According to optB88-vdW, AgInTcCl6 (R3, rhombohedral) has a cell volume V (hexagonal axes, 27 atoms) of 643.6 Å³. According to DFT (r2SCAN), ZnAuF3 (Pbca, orthorhombic) has a unit-cell volume (Z = 8) of 532.4 Å³.